Simulation summary

Crystal, Space group, Theory, Remark, Result
Mn3Pt3Ni2, P4mm, PBEsol, not the ground state, magnetic moment 11.60 μB per formula unit
Mn2RuGa3, P4/mmm, r²SCAN, another spin order may be lower, magnetic moment per formula unit 7.10 μB
Mn2Pt3Cu, P4/mmm, BEEF-vdW, -, magnetic moment 0.00 μB/formula unit
Ta2MnFeIr2Al2, P-4m2, HSE12, another spin order may be lower, magnetic moment 1.00 μB per formula unit